compound & symmetry & functional & cell volume V [Å³] & number of atoms in the cell \\
\hline
UPSe & P4/nmm & LDA & 115.6 & 6 \\